Computed values

MgO (space group Fm-3m), F on O's site next to Na on Mg's site | r2SCAN meta-GGA | ΔE relative to the closest pair (lowest found, q = 0, d = 3.64 Å): 0.44 eV | ΔE relative to the closest pair (lowest found, q = 0, d = 4.7 Å): 0.38 eV
Hg2NaO2Cl (space group P6_222, no. 180) | HSE06 hybrid DFT | calculated bandgap: 3.4 eV